Computed values

Within r²SCAN+rVV10, CrVSe3 (P21/m) is found to have a formation energy per atom of -0.92 eV per atom.
Cl3 Nd1 Y1 (C2/m) was studied in r²SCAN+rVV10, where its formation energy per atom equals -2.23 eV per atom.
Within LDA, Ag1 Cu1 Pb1 Se4 Zn1 (I-4) (remark: doubtful: it includes the strain energy of another functional's geometry) is found to have a formation energy per atom of -0.24 eV per atom.
ordered Rb0.5K0.5MnBr3 (C2/c) was studied in r²SCAN+U+rVV10, where its formation energy per atom equals -1.50 eV per atom.